DFT results

Within PBEsol, monoclinic Li$_{2}$Au$_{5}$ in No. 12 is found to have a volume of the conventional unit cell (Z = 2) of 227.3 Å³ and a volume per atom of 16.24 Å³.